RPBE gives CaC2-I (I4/mmm) a unit cell volume of 101.4 Å³, a number of formula units Z of 2 and a volume per atom of 16.91 Å³.

DFT-r2SCAN gives Gd8Sc8W7TeO48 (P1) a unit cell volume (Z = 1) of 889.2 Å³.